r2SCAN run on Ti2CoGa [F-43m] (remark: doubtful) finished: lowest zone-centre optic mode frequency (negative when imaginary) = 171.6 cm-1
PBEsol run on MgPt2Al [I4/mmm] finished: Debye temperature from elastic wave velocities = 317.9 K
r2SCAN+U run on AgNi(SO4)F [P-1] finished: E_f = -1.45 eV/atom
r2SCAN run on Sm2Mn3Cu9P7 [P-6] finished: density of electronic states at ε_F = 0.087 per eV per atom